DFT results

Crystal  Symmetry  Method  Constant-volume heat capacity (Cv, 50 K) [J/(mol K)]  Constant-volume heat capacity (Cv, 100 K) [J/(mol K)]  Constant-volume heat capacity (Cv, 200 K) [J/(mol K)]  Constant-volume heat capacity (Cv, 298 K) [J/(mol K)]  Constant-volume heat capacity (Cv, 600 K) [J/(mol K)]  Constant-volume heat capacity (Cv, 1000 K) [J/(mol K)]
CuHg₂BS₄  No. 82  r2SCAN  61.6  103.2  152.8  173.6  192.0  196.8